DFT results

Calculations on the (001) surface of LaRhSi2 in Cmcm (ending in LaRhSi2 over LaRhSi2) with r2SCAN meta-GGA yield a surface energy σ of 1.30 J m⁻². With r2SCAN meta-GGA, we obtain for a (0001)-oriented surface of V3AlC2 in P63/mmc, #194 a surface energy σ of 2.42 J m⁻². Calculations on ordered Ta0.5Nb0.5Al3 in P4/mmm, #123 with r2SCAN meta-GGA yield a density of states at the Fermi level with spin-orbit coupling of 0.12 per eV per atom and an E_coh (SOC) of 4.85 eV atom⁻¹. With r²SCAN+rVV10 shifted to the HSE06 gap, we obtain for Ga2SbTe4 in P4/nnc, #126 a computed energy difference ΔE (absorption onset minus band gap) of 0.27 eV, an absorption threshold for vertical transitions at α = 10 μm⁻¹ of 2.02 eV, an α_dir(589 nm) of 13 per μm and an ideal solar conversion efficiency of a 0.5 micron thick PV cell without phonon-assisted absorption of 24.7 %.